When orthorhombic aluminum molybdate (gap: G0W0, wavelength: 193, period: 100, width: 30, height: 150) is calculated with r2SCAN with the gap of G0W0 from r2SCAN, with independent particles, the n (film, λ = 193 nm) is 2.30 and the film extinction coefficient at 193 nm is 0.00. We ran r2SCAN+U on monoclinic UCd<sub>2</sub>Na<sub>3</sub>O<sub>6</sub> [C2/m, monoclinic] and found that its separation of the two highest valence bands in the VBM spin channel is 1.06 eV and its splitting between the highest spin-up and highest spin-down valence states is 1.05 eV. We ran Boltzmann equation in the hybrid HSE06 on triclinic copper metavanadate (CuV<sub>2</sub>O<sub>6</sub>) [P-1, triclinic] (remark: without scattering by spins) and found that its ratio of maximum to minimum directional lattice thermal conductivity at room temperature from the Boltzmann transport equation with HSE06 is 2.52, its HSE06 lattice thermal conductivity along the least conductive direction at room temperature is 2.32 W m⁻¹ K⁻¹ and its average κ<sub>L</sub> at room temperature (HSE06, BTE) is 4.16 W m⁻¹ K⁻¹. When La3NbO7 [Pnma] is calculated with r2SCAN, the m<sub>e</sub>* is 2.00 mₑ. We ran r2SCAN on trigonal InLaSr [P3m1, trigonal] and found that its interband contribution to ε<sub>2</sub> at 0.5 eV is 54, its interband contribution to ε<sub>2</sub> at 0.75 eV is 51, its interband contribution to ε<sub>2</sub> at 1 eV is 34, its interband contribution to ε<sub>2</sub> at 1.25 eV is 27, its interband contribution to ε<sub>2</sub> at 1.5 eV is 25 and its interband contribution to ε<sub>2</sub> at 2 eV is 15. When In on Mo's site in Bi3InMo2O12 [C2/c] is calculated with r2SCAN with HSE06 band edges, the no. of unpaired electrons for defect charge +2 is 1, the no. of unpaired electrons for defect charge 0 is 1, the no. of unpaired electrons for defect charge -1 is 0.00, the no. of unpaired electrons for defect charge -2 is 1 and the no. of unpaired electrons for defect charge -3 is 0.00. When rhombohedral Pt<sub>3</sub>Ba<sub>8</sub>P [R-3m, rhombohedral] is calculated with r2SCAN+rVV10, the V/N is 46 A^3/atom. We ran r2SCAN on tetragonal InPdMg<sub>4</sub> [I4/mcm, tetragonal] and found that its Pd 4d projected DOS at the Fermi level (states/eV per Pd atom) is 0.13, its In 5s projected DOS at the Fermi level (states/eV per In atom) is 0.084 and its In 5p projected DOS at the Fermi level (states/eV per In atom) is 0.46. When tin-119 Mössbauer spectra of triclinic stannous sulfate (SnSO<sub>4</sub>) [P-1, triclinic] is calculated with r2SCAN+rVV10, the Sn Mössbauer shift δ (w.r.t. CaSnO<sub>3</sub> or SnO<sub>2</sub>) is 3.83 mm/s, the Sn Mössbauer ΔE<sub>Q</sub> is 1.37 mm/s, the EFG V<sub>zz</sub> (Sn) is -16.4 ×10²¹ V/m² and the η<sub>Q</sub>(Sn) is 0.15. When cubic PdRuAs [F-43m, cubic] is calculated with PET-OMAD-S (machine-learned potential), the V/N is 16 A^3/atom. We ran r2SCAN on the (130) surface of RbEr2Cu3S5 [Cmcm] (ending in Cu over Rb) and found that its Δz of surface Cu (positive away from the slab center) is -0.66 angstrom. We ran r2SCAN on the (10-13) face of hexagonal Al<sub>3</sub>Ta<sub>2</sub>Hf<sub>2</sub> [P6/mmm, hexagonal] and found that its electron work function is 4.1 eV. We ran r2SCAN on trigonal Ti<sub>3</sub>GaN<sub>4</sub> [P3m1, trigonal] and found that its ΔE<sub>f</sub> is -1.6 eV/atom. We ran r2SCAN+rVV10 on monoclinic B<sub>2</sub>I<sub>4</sub>Br<sub>2</sub> [Pm, monoclinic] and found that its electron DOS effective mass is 3.4 mₑ, its 300 K effective density of conduction-band states N<sub>C</sub> is 1.6e+20 cm⁻³, its spacing of the two lowest CBs is 0.23 eV, its m<sub>h</sub>* is 1.8 mₑ, its hole DOS effective mass is 4.7 mₑ and its effective density of states in the valence band at room temperature is 2.5e+20 cm⁻³. We ran r2SCAN on orthorhombic BeCaB<sub>14</sub> [Imma, orthorhombic] and found that its average net Bader charge per Ca atom is 1.44 e, its average net Bader charge per Be atom is 1.71 e and its average net Bader charge per B atom is -0.23 e. We ran vdW-DF3-opt2 on C15 Rh<sub>2</sub>Lu [Fd-3m, cubic] and found that its net magnetization is 0.0 Bohr magnetons per atom. We ran r2SCAN+U on monoclinic Ni<sub>3</sub>Ba<sub>2</sub>O<sub>8</sub> [C2/m, monoclinic] and found that its EFG V<sub>zz</sub> (Ba) is -31.6 ×10²¹ V/m², its η<sub>Q</sub>(Ba) is 0.25, its magnitude of C<sub>Q</sub>(Ba) is 180 MHz and its Ba NQR frequency ν<sub>NQR</sub> (highest line) is 91.0 MHz. We ran r2SCAN on rhombohedral SnY<sub>2</sub>N [R-3m, rhombohedral] and found that its average net Bader charge per Y atom is 1.65 e, its average net Bader charge per Sn atom is -1.25 e and its average net Bader charge per N atom is -2.06 e. When monoclinic AmCaBaSbO<sub>6</sub> [C2/c, monoclinic] is calculated with r2SCAN, the magnetic moment at the Am site is 5.29 μB. When a TaGe<sub>2</sub>/SiGe(110) Schottky junction is calculated with r2SCAN with HSE06 band edges, the barrier height Φ<sub>Bn</sub> is 0.59 eV and the barrier height Φ<sub>Bp</sub> is 0.45 eV. We ran r2SCAN with HSE06 band edges on a missing Ti atom in tetragonal TiHfBa<sub>2</sub>O<sub>6</sub> [P4mm, tetragonal] (remark: further charges may be stable) and found that its zero-phonon energy for electron capture at a centre of charge 0 is 2.44 eV and its classical barrier for electron capture by multiphonon emission at a center of charge 0 is 0.00 eV. When Si incorporated on the Ge sublattice in monoclinic GeS<sub>2</sub>O<sub>6</sub> [P2<sub>1</sub>/c, monoclinic] (growth conditions most conducive to defect formation) is calculated with r2SCAN with HSE06 band edges (remark: further charges may be stable), the E<sub>form</sub> at the VBM (q = 0) is 0.62 eV. We ran r2SCAN+U on rhombohedral bismuth chromite (BiCrO<sub>3</sub>) [R-3c, rhombohedral] and found that its O 2p orbital occupancy per atom is 5.0 and its centroid of the occupied O 2p PDOS (E<sub>VBM</sub> = 0) is -3.54 eV. When cubic Cd<sub>4</sub>Mo [Im-3m, cubic] is calculated with HSE06, the ΔE<sub>f</sub> is 0.5 eV/atom. We ran HSE06 on a Sn antisite on the Cd site in orthorhombic Sn<sub>3</sub>CdCs<sub>2</sub>Se<sub>8</sub> [P2<sub>1</sub>2<sub>1</sub>2<sub>1</sub>, orthorhombic] (remark: further charges may be stable) and found that its (2+/0) defect level above the top of the valence band is 1.35 eV and its (2+/0) defect level below the bottom of the conduction band is 0.66 eV. We ran r2SCAN+rVV10 on Ca5Ge2Te2 [Cmce] and found that its electron DOS effective mass is 6.5 mₑ, its 300 K effective density of conduction-band states N<sub>C</sub> is 4.1e+20 cm⁻³, its spacing of the two lowest CBs is 0.00 eV, its m<sub>h</sub>* is 3.7 mₑ, its hole DOS effective mass is 9.3 mₑ and its effective density of states in the valence band at room temperature is 7.1e+20 cm⁻³. When monoclinic Sn<sub>2</sub>Cu<sub>2</sub>Eu [C2/m, monoclinic] (same cell size and shape as CaCu<sub>2</sub>Sn<sub>2</sub>) is calculated with HSE06, the theoretical energy gap is 0.0 eV. When BaCaMgTe3 [Cmcm] is calculated with r2SCAN+rVV10, the ΔE<sub>hull</sub> is 24 meV/atom, the atomization energy per atom is 3.96 eV/atom, the crystallographic density D<sub>x</sub> is 4.74 g cm⁻³ and the formation energy E<sub>f</sub> calculated with spin–orbit coupling (SOC) is -1.660 eV/atom. When the (110) face of tetragonal Cu<sub>4</sub>Ti<sub>3</sub> [I4/mmm, tetragonal] (top layer Cu4Ti3, then Cu4Ti3) is calculated with r2SCAN, the surface energy γ is 2.0 J m⁻². We ran HSE06 on rhombohedral OsCsCl<sub>6</sub> [R-3m, rhombohedral] and found that its theoretical energy gap is 2.3 eV. We ran r2SCAN on tetragonal Rh<sub>2</sub>TaMg [P4/mmm, tetragonal] and found that its ΔE<sub>f</sub> is -0.6 eV/atom. When monoclinic C<sub>6</sub>H<sub>12</sub>N<sub>2</sub>Te<sub>4</sub>Sn [C2/c, monoclinic] is calculated with r2SCAN+rVV10, the harmonic mean of the directional hole effective masses is 0.959 mₑ.